{"compound": "Rh2Rb3O6", "space_group": "R-3, no. 148", "method": "HSE", "theoretical lowest direct bandgap [eV]": 0.45}
{"compound": "CdMgTeSe", "space_group": "R3m, no. 160", "method": "HSE", "theoretical lowest direct bandgap [eV]": 1.83}
{"compound": "CrCs2Cl4F2", "space_group": "C2/m, no. 12", "method": "HSE", "theoretical lowest direct bandgap [eV]": 1.94}
{"compound": "Al2Sr3O6", "space_group": "I4/mmm, no. 139", "expt.": "Al2Sr3O6 (Pa-3): band gap = 6.3 eV", "method": "HSE", "theoretical lowest direct bandgap [eV]": 3.86}
{"compound": "C15H9NO2", "space_group": "P-1, no. 2", "method": "r²SCAN+rVV10", "theoretical lowest direct bandgap [eV]": 0.98}
{"compound": "ZrF4·3H2O", "space_group": "P-1, no. 2", "method": "r²SCAN+rVV10", "theoretical lowest direct bandgap [eV]": 6.24}
{"compound": "PuBiRb2O6", "space_group": "Fm-3m, no. 225", "method": "r²SCAN", "theoretical lowest direct bandgap [eV]": 1.51, "theoretical band gap with SOC [eV]": 0.85}
{"compound": "C14H13BrClN3O3", "space_group": "P-1, no. 2", "method": "r²SCAN+rVV10", "theoretical lowest direct bandgap [eV]": 2.27}
{"compound": "Al3Te3I", "space_group": "Pnma, no. 62", "method": "r²SCAN+rVV10", "theoretical lowest direct bandgap [eV]": 2.19}
{"compound": "Sr2Cu2PuS5", "space_group": "C2/m", "method": "HSE", "theoretical lowest direct bandgap [eV]": 1.06}
{"compound": "KFe3C4O12", "space_group": "C2, no. 5", "method": "HSE", "theoretical lowest direct bandgap [eV]": 1.06}
{"compound": "MoW2Te2S4", "space_group": "P-6m2, no. 187", "method": "HSE", "theoretical lowest direct bandgap [eV]": 0.68, "theoretical band gap with SOC [eV]": 0.17, "theoretical spin-orbit-corrected direct band-gap energy [eV]": 0.50}
{"compound": "Li2FeScO4", "space_group": "Imma", "method": "HSE", "theoretical lowest direct bandgap [eV]": 3.07}
{"compound": "rutile MoO2", "space_group": "P42/mnm, no. 136", "expt.": "MoO2 (P21/c): density = 6.47 g/cm³ (given as specific gravity)", "method": "HSE", "theoretical lowest direct bandgap [eV]": 0.68, "density [g/cm³]": 6.38}
{"compound": "C12H16S2", "space_group": "Pc, no. 7", "method": "HSE", "theoretical lowest direct bandgap [eV]": 4.60, "theoretical band gap with SOC [eV]": 4.60}
{"compound": "VSnSbO6", "space_group": "P42nm, no. 102", "method": "r²SCAN+U", "theoretical lowest direct bandgap [eV]": 1.36, "theoretical band gap with SOC [eV]": 1.35}
{"compound": "Rb2ZrTe3O12", "space_group": "R-3m", "method": "HSE", "theoretical lowest direct bandgap [eV]": 4.03}
{"compound": "MnO2", "space_group": "I4/m", "expt.": "MnO2 (pyrolusite, P42/mnm): band gap = 0.25 eV", "method": "HSE", "theoretical lowest direct bandgap [eV]": 3.10}
{"compound": "CoKI3", "space_group": "P63/mmc, no. 194", "method": "HSE", "theoretical lowest direct bandgap [eV]": 2.79, "theoretical band gap with SOC [eV]": 2.66}
{"compound": "TlN2F", "space_group": "Cm, no. 8", "method": "HSE", "theoretical lowest direct bandgap [eV]": 4.34, "theoretical band gap with SOC [eV]": 3.92, "theoretical spin-orbit-corrected direct band-gap energy [eV]": 4.24}
{"compound": "UCs2I2Cl4", "space_group": "I4/mmm, no. 139", "method": "HSE", "theoretical lowest direct bandgap [eV]": 3.08}
{"compound": "Fe2Ba3TeO9", "space_group": "P63mc, no. 186", "method": "HSE", "theoretical lowest direct bandgap [eV]": 3.85, "theoretical band gap with SOC [eV]": 3.84}
{"compound": "RbTl3Se2O8", "space_group": "P-3m1, no. 164", "method": "HSE", "theoretical lowest direct bandgap [eV]": 4.54, "theoretical band gap with SOC [eV]": 4.36, "theoretical spin-orbit-corrected direct band-gap energy [eV]": 4.38}
{"compound": "NiCsPS4", "space_group": "I4/mcm, no. 140", "method": "HSE", "theoretical lowest direct bandgap [eV]": 3.08, "theoretical band gap with SOC [eV]": 2.96}